CrMnRu4 (space group Amm2)
functional: r²SCAN
log moment slope with log volume: 1.73
hydrostatic bulk modulus: 228 GPa

double perovskite Ba2CoReO6
functional: r2SCAN+U
field gradient Vzz (Ba): -1.96 ×10²¹ V/m²
field gradient's asymmetry (Ba): 0.00
quadrupole coupling size (Ba): 11.2 MHz
highest NQR line (Ba): 5.60 MHz
field gradient Vzz (Co): 8.82 ×10²¹ V/m²
field gradient's asymmetry (Co): 0.00